First-principles data

compound; space group; method; result
triclinic Ag₄SnGe; P1; r²SCAN; "cell volume V 112.1 Å³; number of formula units Z 1"
KYIn2Cl6; R3; r²SCAN; unit cell volume (hexagonal axes, 30 atoms) 986.4 Å³
orthorhombic PdGe₂; Cmce; HSE; "volume of the unit cell 415.0 Å³; number of atoms in the cell 24"
tetragonal BeGa₂SnAs₄; I4̄2m; r²SCAN; "conventional cell volume 359.8 Å³; number of atoms in the cell 16"